crystal & symmetry & system & method & remark & result \\
\hline
monoclinic Zn$_{24}$Be$_{3}$S$_{26}$ & #8 & neutral Zn vacancy & r2SCAN & - & change of the net moment by a vacancy 0.00 μB \\
Ca2Ge7O16 & P-4b2 & interstitial O & r2SCAN with HSE06 band edges & - & zero phonon line (hole capture at charge -2) 2.65 eV \\
orthorhombic K$_{2}$LiCdCl$_{5}$ & #36 & - & r2SCAN+rVV10 & - & distance to the next valence band 0.00 eV \\
Hf2Rh5Ge & Pbam & - & r2SCAN & - & resistivity times mean free path along worst axis 42.5 ×10⁻¹⁶ Ω m² \\
monoclinic LuAsP$_{4}$ & #11 & - & r2SCAN & - & mean Bader basin volume (Lu) 15.4 Å³; mean Bader basin volume (As) 24.4 Å³; mean Bader basin volume (P) 20.5 Å³ \\
Ba3FeSn2O9 & P-3m1 & - & PBEsol+DMFT & - & largest lasting moment of a d shell in the paramagnet 3.899 μB; largest instantaneous moment of a d shell 4.042 μB \\
wurtzite CdTe & - & - & HSE06 with spin–orbit coupling & - & undoped carriers of each sign (900 K) 4.2e+15 per cm³ \\
ordered Hf$_{0.5}$Zr$_{0.5}$O$_{2}$ & #4 & B substitutional on Zr & DD-RSH-CAM & - & transition level above valence band (+3/+2) 1.97 eV; transition level below conduction band (+3/+2) 4.77 eV \\
hexagonal Sc$_{6}$CuP$_{2}$ & #189 & - & LDA & - & net magnetic moment 0.00 μB per atom \\
X$_{1}$-La$_{2}$SiO$_{5}$ (010)/rhombohedral Ba$_{2}$PCl (0001) & - & - & r2SCAN+rVV10 with HSE06 band edges & - & valence offset (film less substrate) -3.17 eV; conduction offset (film less substrate) 1.26 eV \\
orthorhombic Ag$_{2}$PSe$_{3}$ & #19 & Ag vacancy, site 4a at 0.23 0.29 0.37, in the growth that favours it most & r2SCAN with HSE06 band edges & From another starting structure this defect rearranged the whole cell, so a lower form exists, its energies are upper limits, and its levels may be wrong & formation energy with Fermi level at valence band top (charge 0) 0.46 eV; formation energy with Fermi level at valence band top (charge -1) 0.57 eV \\
O$_{0.6364}$La$_{0.1818}$Hf$_{0.1818}$ glass & - & W substitutional on Hf, mean over sites & HSE06 & this method failed its lab check; a learned potential made the glass & transition level above valence band (+2/+1) 3.06 eV; transition level below conduction band (+2/+1) 2.28 eV; transition level above valence band (+1/0) 3.64 eV; transition level below conduction band (+1/0) 1.70 eV; transition level above valence band (0/-1) 4.19 eV; transition level below conduction band (0/-1) 1.14 eV \\
monoclinic Rb$_{2}$Ba$_{3}$Cu$_{2}$Sb$_{2}$S$_{10}$ & #12 & - & r2SCAN+rVV10 & - & electron mass (along b) 0.66 m_e; electron mass (at 13° from the normal to the ab plane) 1.2 m_e; electron mass (at 13° from a) 2.7 m_e \\
Ge$_{16}$Se$_{84}$ glass & - & - & r2SCAN+rVV10 & a learned potential made the glass & density 4.19 g/cm³ \\
monoclinic SrAu$_{2}$(SO$_{4}$)$_{4}$ & #12 & - & r2SCAN & - & mean Bader basin volume (Sr) 17.2 Å³; mean Bader basin volume (Au) 19.9 Å³; mean Bader basin volume (S) 3.6 Å³; mean Bader basin volume (O) 15.5 Å³ \\
trigonal Ba$_{3}$In$_{2}$TeO$_{9}$ & #164 & - & r2SCAN & has imaginary modes; without LO-TO splitting & highest zone-center phonon frequency 752 cm⁻¹ \\
trigonal Rb$_{3}$AgHg$_{2}$Cl$_{9}$ & #164 & - & r2SCAN+rVV10 & - & formation energy -1.40 eV per atom \\
α-quartz GeO$_{2}$ & - & Si-N pair ($\mathrm{Si_{Ge}}$–$\mathrm{N_{O}}$) & HSE06 & the host may rearrange around N_O–Si_Ge(+2); the host may rearrange around N_O(+2) & binding energy (positive if they attract) (N_O(+2) + Si_Ge(0) → N_O–Si_Ge(+2)) -0.18 eV \\
monoclinic Ge$_{2}$SiS$_{4}$ & #14 & Si vacancy & HSE06 & further charges may be stable & transition level above valence band (+2/0) 0.89 eV; transition level below conduction band (+2/0) 2.16 eV; transition level above valence band (0/-2) 1.21 eV; transition level below conduction band (0/-2) 1.84 eV; transition level above valence band (-2/-4) 1.86 eV; transition level below conduction band (-2/-4) 1.18 eV \\
Ti3V2Mn3 & R3m & double counting: fixed, bands: r2scan, kelvin: 600 & r2SCAN+DMFT at 600 K with a fixed double counting, paramagnetic & - & paramagnet's gap by DMFT 0.0 eV; paramagnet's largest lasting local moment along one axis by DMFT 1.31 μB; largest instantaneous local moment along one axis by DMFT 2.22 μB \\
tetragonal TiMoRu$_{3}$Ir$_{3}$ & #99 & - & PET-OMat-S (machine-learned potential) & - & lowest optical phonon at the zone centre (negative if imaginary) 108.4 cm⁻¹ \\
tetragonal YIr$_{4}$Ge$_{6}$ & #121 & - & r2SCAN & - & electrons per atom (filled shells, Ge 4p) 2.7; band centre from the Fermi level (filled shells, Ge 4p) -4.47 eV \\
V$_{3}$Pd/indium phosphide (110) interface & - & - & r2SCAN & - & interface energy 0.26 J/m² \\
CaAgIn2 & Cmcm & - & r2SCAN & - & states at the Fermi level per eV per atom of its element (Ca 3d) 0.28; states at the Fermi level per eV per atom of its element (Ag 4d) 0.032; states at the Fermi level per eV per atom of its element (In 5s) 0.048; states at the Fermi level per eV per atom of its element (In 5p) 0.27 \\
tetragonal BiSO & #139 & - & SOGGA & doubtful: it includes the strain energy of another functional's geometry & formation energy -0.87 eV per atom \\
tetragonal MoNi$_{2}$Ir & #119 & Mössbauer signal from 193Ir nuclei & r2SCAN & - & isomer shift against Ir metal (Ir) 1.23 mm/s \\
triclinic Bi$_{4}$CoFe$_{3}$O$_{12}$ & #1 & - & r2SCAN+U shifted to the HSE06 gap & - & computed onset above band gap 0.12 eV; onset of direct absorption at 10 per μm 3.09 eV; direct absorption at 589 nm 0.00 per μm; efficiency of an ideal solar cell 0.5 μm thick by direct absorption 7.6 % \\
tetragonal Zn$_{4}$PdO$_{5}$ & #131 & - & r2SCAN & - & formation energy -1.40 eV per atom \\
tetragonal FeIn & #123 & - & MACE-MPA-0 (machine-learned potential) & - & lowest optical phonon at the zone centre (negative if imaginary) 168.5 cm⁻¹ \\
tetragonal Hf$_{4}$Ta$_{3}$NbN$_{4}$ & #107 & - & MACE-MPA-0 (machine-learned potential) & - & transverse speed of sound in a polycrystal 2.811 km/s; elastic Debye temperature 389.3 K \\
monoclinic Zr$_{4}$V$_{3}$CrGe$_{4}$ & #12 & at 15 GPa & HISS & - & density of states within about 0.4 eV of the Fermi level 0.274 states/eV per atom \\
NaZnPO4 & P21/c & Li on Zn's site & r2SCAN with HSE06 band edges & further charges may be stable & unpaired electrons (charge 0) 1; unpaired electrons (charge -1) 0.00 \\